CaSiO2(OH)2 in I4cm was studied in r²SCAN+rVV10, where its volume of the conventional unit cell (Z = 4) equals 330.6 Å³ and its volume per atom equals 10.33 Å³.
Al2GaCsCl8 in R-3 was studied in r²SCAN+rVV10, where its volume of the conventional unit cell (hexagonal axes) equals 1039 Å³ and its number of atoms in the cell equals 36.
Within r²SCAN+rVV10, PaOAt3 in C2/m is found to have a volume of the conventional unit cell (20 atoms) of 731.4 Å³.
Mg8S3O2SeTe2 in Pmm2 was studied in PBEsol, where its volume of the conventional unit cell (16 atoms) equals 347.7 Å³ and its volume per atom equals 21.73 Å³.
selenium monosulfide in C2 was studied in r²SCAN+rVV10, where its volume of the conventional unit cell (Z = 4) equals 217.0 Å³.
ScLaOTe2 in P4/nmm was studied in MACE-MPA-0 (machine-learned potential), where its volume of the conventional unit cell equals 259.5 Å³ and its number of formula units Z equals 2.
Within r²SCAN, InPd2Mg4 in P63/mmc is found to have a volume of the conventional unit cell of 264.0 Å³ and a number of atoms in the cell of 14.
Within PET-OMat-S (machine-learned potential), CoRhMoTa in Fmmm is found to have a volume of the conventional unit cell (32 atoms) of 462.7 Å³.
Pt2Ni5V2 in P-1 was studied in r²SCAN, where its volume of the conventional unit cell (Z = 1) equals 108.7 Å³.
AgK5Se3 in P-62m was studied in r²SCAN+rVV10, where its volume of the conventional unit cell equals 317.5 Å³ and its number of formula units Z equals 1.
Bi14Te13S8 in R3 was studied in r²SCAN+rVV10, where its volume of the conventional unit cell (hexagonal axes) equals 3315 Å³ and its number of atoms in the cell equals 105.
Within WC, RhScAl2S6 in R-3 is found to have a volume of the conventional unit cell (hexagonal axes, Z = 3) of 547.0 Å³.
Within MACE-MPA-0 (machine-learned potential), Ti3V3C2N4 in P3m1 is found to have a volume of the conventional unit cell (12 atoms) of 110.5 Å³.
SrMg2InSn in I4mm was studied in r²SCAN, where its volume of the conventional unit cell (10 atoms) equals 279.4 Å³ and its volume per atom equals 27.94 Å³.
AlIn5N2As3Sb in P1 was studied in PET-MAD-S 1.6 (machine-learned potential), where its volume of the conventional unit cell equals 279.5 Å³, its number of formula units Z equals 1 and its volume per atom equals 23.30 Å³.
Within PBE, Ba2OCl2 in Cmmm is found to have a volume of the conventional unit cell (Z = 2) of 291.6 Å³.
Within SevenNet-l3i5 (machine-learned potential), Al2InScO6 in Imm2 is found to have a volume of the conventional unit cell (Z = 2) of 200.6 Å³.
Li24RuNb7O32 in R3m was studied in PBE0, where its volume of the conventional unit cell (hexagonal axes) equals 1763 Å³ and its number of formula units Z equals 3.
Within r²SCAN, SiO2 in Cc is found to have a volume of the conventional unit cell of 361.4 Å³, a number of formula units Z of 8 and a volume per atom of 15.06 Å³.
Within BLYP, chalcopyrite cadmium tin arsenide is found to have a volume of the conventional unit cell of 501.9 Å³, a number of formula units Z of 4 and a volume per atom of 31.37 Å³.
Al2AgAsSe2 in I-4m2 was studied in PET-OMat-S (machine-learned potential), where its volume of the conventional unit cell equals 297.2 Å³ and its number of formula units Z equals 2.
Cu4CaSb2 in P42/mnm was studied in PBEsol, where its volume of the conventional unit cell equals 246.9 Å³ and its number of atoms in the cell equals 14.
Sc2Hg2Ag2TeS5 in P1 was studied in PET-OMAD-S (machine-learned potential), where its volume of the conventional unit cell (12 atoms) equals 301.5 Å³.
Within SG4, Al2Cu2IrPtTi2 in P-4m2 is found to have a volume of the conventional unit cell of 111.5 Å³, a number of atoms in the cell of 8 and a volume per atom of 13.94 Å³.
antiperovskite AlY3C was studied in PET-OMAD-S (machine-learned potential), where its volume of the conventional unit cell (5 atoms) equals 113.2 Å³.
Within PET-MAD-S 1.6 (machine-learned potential), GeSi2N4 in Pm is found to have a volume of the conventional unit cell (Z = 2) of 154.2 Å³ and a volume per atom of 11.01 Å³.
Within PBEsol, SnGeSi2O8 in P3 is found to have a volume of the conventional unit cell of 218.5 Å³ and a number of atoms in the cell of 12.
Within r²SCAN+U, CoCsO2 in C2/c is found to have a volume of the conventional unit cell of 617.9 Å³ and a number of formula units Z of 8.
GaPt2Mn in P4/mmm was studied in r²SCAN (remark: not the ground state), where its volume of the conventional unit cell (4 atoms) equals 58.94 Å³.
Cu2Mg2Sr3As4 in P-3m1 was studied in HSE06, where its volume of the conventional unit cell equals 259.1 Å³ and its number of formula units Z equals 1.
Within PBEsol, ZrHfBa2O6 in P4/mmm is found to have a volume of the conventional unit cell of 145.4 Å³, a number of formula units Z of 1 and a volume per atom of 14.54 Å³.
Within PET-MAD-S 1.6 (machine-learned potential), cadmium germanium nitride in R3m is found to have a volume of the conventional unit cell (hexagonal axes) of 162.9 Å³ and a number of formula units Z of 3.